Computed values

According to GGA-PBEsol, Al3BN4 (space group Cm) has a mean distance from Al to its 4 nearest neighbours of 1.870 Å and a mean distance from B to its 4 nearest neighbours of 1.690 Å.

At the GGA-PBEsol level, AlB2P3 (space group Imm2) shows a mean distance from Al to its 4 nearest neighbours of 2.319 Å.